| compound | symmetry | case | functional | remark | result | experiment |
|---|---|---|---|---|---|---|
| hexagonal LiNdGe | No. 189 | - | r2SCAN + SOC | The undoped crystal's own electrons and holes change the coefficient by 10 μV/K or more up to 10²⁰ per cm³ at 300 K, up to 10²⁰ at 600 K and up to 10²¹ at 900 K, and the second set's often at heavier doping and lower temperature too. Those values, of which some even have their sign reversed, hang on the overlap, and on giving electrons and holes the same relaxation time. r2SCAN can close a real gap. In the DFT code and without spin-orbit coupling, HSE06 gives these bands no gap | undoped Seebeck coefficient (300 K) -53 μV/K; undoped Seebeck coefficient (600 K) -43 μV/K; undoped Seebeck coefficient (900 K) -30 μV/K | - |
| tetragonal K2Li2TiS4 | No. 132 | - | r2SCAN | - | distance to the next valence band 0.29 eV | - |
| In | I4/mmm | - | r2SCAN | from a calculation that gave no moduli | elastic constant C11 50.9 GPa; elastic constant C12 32.7 GPa; elastic constant C13 42.8 GPa; elastic constant C33 41.8 GPa; elastic constant C44 3.7 GPa; elastic constant C66 5.9 GPa | C11 45.2 GPa (tetragonal, single crystal), C12 38.7 GPa (single crystal, extrapolated to 0 K, normal state), C13 41.5 GPa (body-centered tetragonal, single crystal, 298 K, adiabatic), C33 44.4 GPa (single crystal, 293 K), C44 6.55 GPa (single crystal, 293 K), C66 12.1 GPa (tetragonal, single crystal) |
| tetragonal BaPtGa3(101) surface | No. 107 | Ba termination above Ga and Pt and, on the other side, Ga termination above Ga and Pt | r2SCAN | - | mean surface energy 0.94 J/m²; mean tensile surface stress averaged over directions 1.4 N/m | - |
| hexagonal Ti10Ge3Si3 | No. 189 | - | r2SCAN | - | reflectance (450 nm) 48 %; reflectance (550 nm) 55 %; reflectance (633 nm) 56 %; reflectance (650 nm) 56 % | - |
| Nb3Te0.25Sn0.75 | No. 223 | randomly mixed alloy | r2SCAN | - | mixing energy -18.9 meV/atom; interaction parameter -0.404 eV per shared site; net spin moment 0.04 μB/atom; density 8.94 g/cm³; volume above Vegard's law 0.0 % | - |
| tetragonal SrMgAg2Al | No. 119 | - | r2SCAN | - | interband ε2 (0.5 eV) 70; interband ε2 (0.75 eV) 39; interband ε2 (1 eV) 39; interband ε2 (1.25 eV) 31; interband ε2 (1.5 eV) 22; interband ε2 (2 eV) 7.1 | - |
| trigonal Hf6C | No. 162 | B substituting for C, sublattice concentration 1/4 | PBEsol | - | substitution energy 1.41 eV | - |
| tetragonal MgMn2F6 | No. 136 | start: HSE06 | spin-polarised G0W0@HSE06 (with r2SCAN+U's spin-orbit coupling added) | - | band gap by G0W0 from HSE06 with spin-orbit coupling 7.85 eV; splitting of the conduction edge between the spins by G0W0 from HSE06 with spin-orbit coupling 0.00 eV; margin from the conduction edge up to the lowest empty d level by G0W0 from HSE06 with spin-orbit coupling 2.35 eV | - |
| monoclinic NaLi2NpO4 | No. 8 | - | r2SCAN | - | sizes of spin moments (with spin-orbit coupling, Np) 1.54 μB | - |
| Co(O2)F2 | P2/c | - | r2SCAN+U+rVV10 | - | field gradient Vzz (Co) 9.45 ×10²¹ V/m²; quadrupole coupling size (Co) 95.9 MHz; highest NQR line (Co) 20.6 MHz; field gradient Vzz (O) 14.3 ×10²¹ V/m²; field gradient's asymmetry (O) 0.01 | - |
| Co2HfNb4Se12 | C2/m | - | r2SCAN+rVV10 | - | net spin moment (with spin-orbit coupling) 0.66 μB per formula unit | - |
| tetragonal AgCu2GaO4 | No. 121 | - | r2SCAN | - | formation energy -0.95 eV/atom | - |
| Nb4C2SbAs | P-6m2 | - | r2SCAN | - | absorption of a small sphere in water (400 to 700 nm) 14 μm²/μm³; absorption of a small sphere in water (700 to 1350 nm) 4.1 μm²/μm³ | - |
| Rb3NbF8 | P63mc | - | r2SCAN | - | field gradient Vzz (Rb) -3.34 ×10²¹ V/m²; field gradient's asymmetry (Rb) 0.04; quadrupole coupling size (Rb) 10.8 MHz; highest NQR line (Rb) 5.39 MHz; field gradient Vzz (Nb) -4.90 ×10²¹ V/m²; field gradient's asymmetry (Nb) 0.00 | - |
| monoclinic strontium metaniobate | - | Nb monovacancy, Wyckoff 4e, x = 0.48, y = 0.03, z = 0.36 | r2SCAN with HSE06 band edges | - | emission width at 300 K (hole capture at charge -1) 0.72 eV | - |
| ZnTi(BO3)2 | R-3 | - | r2SCAN+U, scaled to measurement | - | energy of Mn²⁺'s emission from r2SCAN+U 1.83 eV | - |
| Pd5AuZn4 | P4/mmm | - | r2SCAN | - | states at the Fermi level per eV per atom of its element (Pd 4d) 0.13; states at the Fermi level per eV per atom of its element (Au 5d) 0.12; states at the Fermi level per eV per atom of its element (Zn 3d) 0.006 | - |
| orthorhombic La3GaO6 | No. 36 | O monovacancy, Wyckoff position 8b at (0.16, 0.01, 0.27), most favourable chemical potential limit for the defect | r2SCAN with HSE06 band edges | further charges may be stable | formation energy with Fermi level at valence band top (charge +2) -4.98 eV; formation energy with Fermi level at valence band top (charge +1) -1.46 eV; formation energy with Fermi level at valence band top (charge 0) 3.18 eV | - |
| cubic LaRuGa3 | No. 221 | - | r2SCAN+rVV10 | - | density 7.94 g/cm³; energy above competing phases 66 meV/atom; cohesive energy 4.58 eV/atom; states at Fermi level 0.48 per eV per atom | - |
| ScRhAl | P-62m | - | r2SCAN | - | field gradient Vzz (Sc) -1.09 ×10²¹ V/m²; field gradient's asymmetry (Sc) 0.05; quadrupole coupling size (Sc) 5.82 MHz; highest NQR line (Sc) 1.25 MHz; field gradient Vzz (Al) -0.82 ×10²¹ V/m²; field gradient's asymmetry (Al) 0.65 | - |
| tetragonal CaCu2SiTe4 | No. 121 | - | HSE06 | doubtful: the cell is unstable against strain in DFT | bulk modulus 42 GPa | - |
| tetragonal AgCd2AlO4 | No. 121 | Mg substituting for Al, at the chemical potentials of the host's decomposition phases | r2SCAN with HSE06 band edges | further charges may be stable | formation energy with Fermi level at valence band top (charge 0) 1.95 eV; formation energy with Fermi level at valence band top (charge -1) 2.90 eV | - |
| trigonal Hg2Sn4Se5Te | No. 156 | - | LDA | - | density of states within about 0.4 eV of the Fermi level 0.366 states/eV per atom | - |